{"formula": "α-quartz GeO2", "sg": "P3_121", "case": "oxygen–germanium divacancy (V_O–V_Ge)", "xc": "HSE06", "remark": "v_Ge–v_O can rearrange into a lower defect", "metastable E(-1/-2) - E_VBM [eV]": 3.61, "metastable E_CBM - E(-1/-2) [eV]": 1.86}
{"formula": "baddeleyite (ZrO2)", "case": "yttrium-strontium pair (Y_Zr–Sr_Zr)", "xc": "HSE06", "metastable E(-2/-3) - E_VBM [eV]": 1.11, "metastable E_CBM - E(-2/-3) [eV]": 4.10}
{"formula": "θ-Al2O3", "sg": "C2/m", "case": "hydrogen-vacancy pair (H_i–V_O)", "xc": "HSE06", "metastable E(+3/+2) - E_VBM [eV]": 3.67, "metastable E_CBM - E(+3/+2) [eV]": 2.90, "metastable E(0/-1) - E_VBM [eV]": 5.24, "metastable E_CBM - E(0/-1) [eV]": 1.33}
{"formula": "cubic Y2O3", "sg": "Ia-3", "case": "nitrogen-hafnium pair (N_O–Hf_Y)", "xc": "r2SCAN", "remark": "Hf_Y–N_O(+5) may not be converged", "metastable E(+5/+4) - E_VBM [eV]": 0.19}
{"formula": "HfO2", "sg": "Pca2_1", "case": "vacancy-strontium pair (V_O–Sr_Hf)", "xc": "r2SCAN", "metastable E(+1/0) - E_VBM [eV]": 0.02, "metastable E(-2/-3) - E_VBM [eV]": 4.82, "metastable E(-3/-4) - E_VBM [eV]": 4.67}
{"formula": "4H-SiC", "sg": "P6_3mc", "case": "oxygen-nitrogen pair (O_i–N_C)", "xc": "r2SCAN", "metastable E(+1/0) - E_VBM [eV]": 2.20, "metastable E(0/-1) - E_VBM [eV]": 0.63}
{"formula": "w-AlN", "case": "nitrogen-sulfur pair (N_i–S_N)", "xc": "HSE06", "remark": "the host may rearrange around S_N–N_i(-2)", "metastable E(-1/-2) - E_VBM [eV]": 3.78, "metastable E_CBM - E(-1/-2) [eV]": 1.81}
{"formula": "HfSiO4", "sg": "I41/amd", "case": "P on Si's site next to Y on Hf's site", "xc": "r2SCAN", "remark": "some electrons of P_Si–Y_Hf(-4) may be the host's own; P_Si–Y_Hf(-4) may not be converged", "metastable E(-3/-4) - E_VBM [eV]": 5.35}
{"formula": "ordered Hf0.5Zr0.5O2", "sg": "Pc", "case": "hydrogen-vacancy pair (H_i–V_Hf), ordered alloy phase", "xc": "r2SCAN", "metastable E(-1/-2) - E_VBM [eV]": 0.94, "metastable E(-2/-3) - E_VBM [eV]": 0.64}
{"formula": "Si2N2O", "sg": "Cmc2_1", "case": "hydrogen-boron pair (H_i–B_Si)", "xc": "HSE06", "metastable E(0/-1) - E_VBM [eV]": 5.94, "metastable E_CBM - E(0/-1) [eV]": 0.67}
{"formula": "wurtzite ZnO", "case": "vacancy-sodium pair (V_O–Na_Zn)", "xc": "HSE06", "metastable E(+1/0) - E_VBM [eV]": 2.36, "metastable E_CBM - E(+1/0) [eV]": 0.17, "metastable E(0/-1) - E_VBM [eV]": 1.97, "metastable E_CBM - E(0/-1) [eV]": 0.56}
{"formula": "cassiterite (SnO2)", "case": "vacancy-antimony pair (V_Sn–Sb_Sn)", "xc": "HSE06", "remark": "Sb_Sn–v_Sn can rearrange into a lower defect", "metastable E(-1/-2) - E_VBM [eV]": 1.70, "metastable E_CBM - E(-1/-2) [eV]": 1.14}